Simulation summary

Task: estimate the r2SCAN+rVV10 result for ordered Ba₀.₅Sr₀.₅Sb₂ (Pm).
Answer: C11 59.7 GPa, C12 29.1 GPa, C13 23.1 GPa, C22 72.6 GPa, C23 26.5 GPa and C33 44.6 GPa